Simulation summary

When the (Cuᵢ + Ca_Al) complex in sapphire (Al₂O₃) is calculated with HSE06 hybrid DFT (remark: Ca_Al–Cu_i(+3) may not be converged; shallow levels aren't counted), the highest stable charge is 3 e.
When TlCuHfS3 in Cmcm is calculated with r2SCAN meta-GGA, the rms displacement along one axis at 0 K (Tl) is 0.049 Å, the rms displacement along one axis at 0 K (Cu) is 0.051 Å, the rms displacement along one axis at 0 K (Hf) is 0.034 Å and the rms displacement along one axis at 0 K (S) is 0.050 Å.
We ran r2SCAN meta-GGA on Ca₄Pt₃ in R3̄m, No. 166 and found that its states at the Fermi level is 0.35 per eV per atom.
When a neutral Va_Co center in Co₂HfSi₂ in I4/mmm, No. 139 (in the cobalt-rich limit) is calculated with r2SCAN meta-GGA, the unrelaxed formation energy is 1.89 eV and the change of net moment is 0.0 μB.
We ran r2SCAN meta-GGA on CaFeH₆Na in F4̄3m, No. 216 and found that its nearest neighbours (Fe–H) is 1.58 Å, its nearest neighbours (Ca–H) is 2.49 Å and its nearest neighbours (Na–H) is 2.49 Å.
We ran HSE06 hybrid DFT on OPYZn in P4/nmm, No. 129 and found that its computed smallest direct gap is 2.056 eV.
When AgNi₂Se₄V in P4̄2m, No. 111 is calculated with r2SCAN meta-GGA, the field gradient Vzz (Ag) is -5.88 ×10²¹ V/m², the field gradient's asymmetry (Ag) is 0.00, the field gradient Vzz (Ni) is -7.27 ×10²¹ V/m², the field gradient's asymmetry (Ni) is 0.21, the quadrupole coupling size (Ni) is 28.5 MHz and the highest NQR line (Ni) is 14.3 MHz.
When Ag₅Au₆Sn(010) surface in C2/m, No. 12 (8.7 Å slab) is calculated with vdW-DF-C09, the work function is 4.4 eV.